crystal  symmetry  theory  result
Ca1 Cs2 I6 Sn1  P2₁/c  r²SCAN+rVV10  conventional cell volume (Z = 2) 902.8 Å³
Ni2 Pd5  I4/mmm  r²SCAN  volume of the conventional unit cell 192.5 Å³; number of atoms in the cell 14
N6 Sc5 Y1  P2/m  SevenNet-l3i5+D3(BJ) (machine-learned potential)  unit cell volume 141.2 Å³; number of atoms in the cell 12
Mo3 Ti2  R3̄m  r²SCAN  volume of the unit cell (hexagonal axes, 15 atoms) 236.1 Å³
As1 Ge1 La4 Te2  P2/m  r²SCAN+rVV10  volume of the conventional unit cell (Z = 1) 255.9 Å³; volume per atom 31.99 Å³
H1 I2 Y1  P6₃/mmc  r²SCAN+D3(BJ)  unit cell volume (8 atoms) 213.0 Å³; volume per atom 26.62 Å³
Cd5HgSe2Te4  C2  r²SCAN  unit cell volume (24 atoms) 794.4 Å³
Al1 B2 N3  Cmc2₁  GGA-PBEsol  unit cell volume (24 atoms) 172.4 Å³; volume per atom 7.182 Å³
Ga1 Ir7  Fm3̄m  r²SCAN  unit cell volume 453.5 Å³; number of formula units Z 4; volume per atom 14.17 Å³
Ga1 Li2 Te4 Tl1  I4̄  PET-OMat-S (machine-learned potential)  cell volume 529.3 Å³; number of atoms in the cell 16
Ba1 Fe1 La1 O3  R3̄m  r²SCAN+U  unit cell volume (hexagonal axes, Z = 6) 690.8 Å³
WV3C2N2  P-6m2  PET-OMat-S (machine-learned potential)  unit cell volume 75.49 Å³; number of formula units Z 1; volume per atom 9.437 Å³
Ca2ClFAt2  P-4m2  r²SCAN+D3(BJ)-ATM  cell volume V 173.8 Å³; number of formula units Z 1
Cu1 In1 Ni2  P4/mmm  SCAN  cell volume V (Z = 1) 50.88 Å³; volume per atom 12.72 Å³
Nb2 Sc1  P6₃/mmc  MACE-MPA-0 (machine-learned potential)  unit cell volume 116.3 Å³; number of atoms in the cell 6; volume per atom 19.39 Å³
ZrTaAu8  Cmmm  HSE  unit cell volume (Z = 2) 358.8 Å³
SrZn2SnSi  I4mm  GGA-PBEsol  volume of the conventional unit cell (10 atoms) 211.8 Å³
ordered Zr₀.₅Hf₀.₅Ru  Fm3̄m  optB88-vdW  unit cell volume (16 atoms) 277.2 Å³
Cu1 K1 O4 P1  P2₁  r²SCAN+U  volume of the conventional unit cell (28 atoms) 395.4 Å³
Al8 Cu1 O28 Si7  P1  r²SCAN  unit cell volume 469.5 Å³; number of formula units Z 1
Cu2 S3 Sn1  Cc  GGA-PBEsol  unit cell volume 469.4 Å³; number of formula units Z 4
iron pyrite (FeS₂)  -  r²SCAN  cell volume (12 atoms) 157.7 Å³; volume per atom 13.14 Å³
O6 Ta1 V1 Zr1  P4₂nm  r²SCAN  unit cell volume (18 atoms) 209.9 Å³
Cd2 La3  I4/mmm  SOGGA  unit-cell volume (10 atoms) 288.6 Å³